First-principles data

| Compound | Space group | Theory | Result |
|---|---|---|---|
| Ti5Ir3 | P4/mmm | vdW-DF-C09 | unit cell volume (8 atoms) 119.4 Å³ |
| LaZrCu2Ga2 | P-6m2 | PET-MAD-S 1.6 (machine-learned potential) | unit cell volume (Z = 1) 116.5 Å³; volume per atom 19.41 Å³ |
| CdHg4SSeTe3 | Cm | HISS | unit cell volume 626.0 Å³; number of atoms in the cell 20; volume per atom 31.30 Å³ |
| SrCaBi2O6 | R3 | r²SCAN | unit cell volume (hexagonal axes) 457.5 Å³; number of atoms in the cell 30 |